DFT results

When Ti3ZnN (Pm-3m) is calculated with DFT-r2SCAN, the magnetic moment per atom is 0.00 Bohr magnetons per atom.

We ran DFT-r2SCAN on Co9S8 (Fm-3m) and found that its magnetic moment per atom is 0.00 Bohr magnetons per atom.

When Cr3MoRh4 (I4/mmm, tetragonal) is calculated with DFT-r2SCAN, the magnetic moment per atom is 0.00 Bohr magnetons per atom.

We ran r2SCAN+rVV10 on CuO4S (Pban, orthorhombic) and found that its magnetic moment per atom is 0.00 Bohr magnetons per atom.

We ran DFT-HSE06 on Ga2GeHgP4 (Pmn2_1, orthorhombic) and found that its magnetic moment per atom is 0.00 Bohr magnetons per atom.

When Pb2CrF6 (P-1) is calculated with r2SCAN+U, the magnetic moment per atom is 0.00 Bohr magnetons per atom.

We ran DFT-r2SCAN on Ru2SnTa2Te (I-42d, tetragonal) and found that its magnetic moment per atom is 0.00 Bohr magnetons per atom.

We ran r2SCAN+rVV10 on As2K2Se6U (P-1, triclinic) and found that its magnetic moment per atom is 0.00 Bohr magnetons per atom.

When SSiY2 (I4_1/amd, tetragonal) is calculated with r2SCAN+rVV10, the magnetic moment per atom is 0.00 Bohr magnetons per atom.

When KFeS2 (P21/c) is calculated with DFT-r2SCAN, the magnetic moment per atom is 0.00 Bohr magnetons per atom.

When La5N4 (Immm, orthorhombic) is calculated with DFT-r2SCAN, the magnetic moment per atom is 0.00 Bohr magnetons per atom.

We ran r2SCAN+rVV10 on Bi2ScSr2 (Ibam, orthorhombic) and found that its magnetic moment per atom is 0.00 Bohr magnetons per atom.

When Co2Mo (Immm, orthorhombic) is calculated with AM05, the magnetic moment per atom is 0.30 Bohr magnetons per atom.

We ran BEEF-vdW on ordered Ba0.5Sr0.5Cr2O4 (P-31m, trigonal) and found that its magnetic moment per atom is 0.86 Bohr magnetons per atom.

When BiO5Ru (C2/c, monoclinic) is calculated with r2SCAN+rVV10 (remark: the magnetic order is undecided), the magnetic moment per atom is 0.03 Bohr magnetons per atom.

We ran r2SCAN+U on CoF8Na6 (Fm-3m, cubic) and found that its magnetic moment per atom is 0.20 Bohr magnetons per atom.